crystal; symmetry; method; result
CsMgBeF5; P1; r2SCAN; "unit cell volume (Z = 1) 145.4 Å³; volume per atom 18.18 Å³"
MgZn2Se3; P-3m1; MACE-MPA-0 (machine-learned potential); unit cell volume (Z = 2) 237.2 Å³
LaCdSbO; P4/nmm, no. 129; r2SCAN; "unit cell volume 185.0 Å³; number of formula units Z 2; volume per atom 23.12 Å³"
intermetallic CoAuSn2; P-3m1, no. 164; PBEsol; "unit cell volume (4 atoms) 75.69 Å³; volume per atom 18.92 Å³"
Zr8C3N4; C2/m, no. 12; r2SCAN; "unit cell volume (30 atoms) 400.2 Å³; volume per atom 13.34 Å³"
Ga2AlP3; I-4m2; PET-OMAD-S+D3(BJ) (machine-learned potential); "unit cell volume (12 atoms) 236.3 Å³; volume per atom 19.69 Å³"
titanium vanadium zinc boride TiVZnB2; Amm2, no. 38; r2SCAN; "unit cell volume 105.3 Å³; number of atoms in the cell 10"
elpasolite Cs2NaYF6; -; SevenNet-l3i5 (machine-learned potential); "unit cell volume 781.4 Å³; number of atoms in the cell 40"